Computed values

the MoNbLiO6(110) surface (P-421m) was studied in r2SCAN+rVV10, where its depth of the valence band maximum below the vacuum level in semilocal DFT equals 7.60 eV and its depth of the conduction band minimum below the vacuum level in semilocal DFT equals 5.14 eV.